DFT results

compound; symmetry; system; method; result
rock-salt NbC; Fm-3m; +2% biaxial strain in the (001) plane; PBEsol+SOC; "electronic density of states near the Fermi level (within about 0.2 eV) 0.372 states/eV per atom; ⟨vF⟩ 7.929 10⁵ m/s"
rock salt ScSb; -; at a pressure of 6 GPa; PBE+SOC; "electronic density of states near the Fermi level (within about 0.2 eV) 0.183 states/eV per atom; ⟨vF⟩ 7.279 10⁵ m/s"
tetragonal intermetallic Hf2CuAl; I4/mmm; keeping the Ti2CuAl lattice; r²SCAN+SOC; "electronic density of states near the Fermi level (within about 0.2 eV) 0.733 states/eV per atom; ⟨vF⟩ 4.891 10⁵ m/s"
L12 ScAl3; -; (110) plane strained biaxially by -1.5%; DFT-PBEsol; "electronic density of states near the Fermi level (within about 0.2 eV) 0.320 states/eV per atom; ⟨vF⟩ 7.234 10⁵ m/s; Drude ħω_p (rms average over x, y and z) 5.801 eV; ρ0λ averaged over transport directions 12.88 10⁻¹⁶ Ω m²; strain-induced change in total energy 4.878 meV/atom; direction-averaged in-plane stress σip (positive for tension) -3.322 GPa"